Computed values

## Sc12Ni6Pt (Im-3)
DFT-r2SCAN results
net spin moment (with spin-orbit coupling): 3.57 μB per formula unit

## Ag2MgSbSe4 (I-4, #82)
r2SCAN+rVV10 results
net spin moment (with spin-orbit coupling): 0.68 μB per formula unit

## V3IBr7 (Cm, #8)
r2SCAN+U+rVV10 results
net spin moment (with spin-orbit coupling): 7.00 μB per formula unit

## La5PtCu2 (I4/mcm, #140)
DFT-r2SCAN results
net spin moment (with spin-orbit coupling): 1.95 μB per formula unit

## Na3Ca2TeO6 (C2/m)
DFT-r2SCAN results
net spin moment (with spin-orbit coupling): 0.83 μB per formula unit

## YIrSi (P4/nmm, #129)
DFT-r2SCAN results
net spin moment (with spin-orbit coupling): 0.23 μB per formula unit

## Hf3Zr3CoGa2 (P-62m)
DFT-r2SCAN results
net spin moment (with spin-orbit coupling): 0.74 μB per formula unit